Computed values

Task: estimate the r2SCAN with HSE06 band edges result for Ta2Co on InAlP2(001) (remark: this method failed its lab check).
Answer: Schottky barrier Φ_n 1.11 eV and Schottky barrier Φ_p 1.13 eV

Task: estimate the r2SCAN+rVV10 result for Si3Ge(112) [diamond structure (110)] on InGaP2(112) [zincblende (110)].
Answer: interfacial work of separation 2.43 J/m2, shortest cross-interface distance d_min 2.28 Å and interfacial dipole step Δ_dip 0.21 eV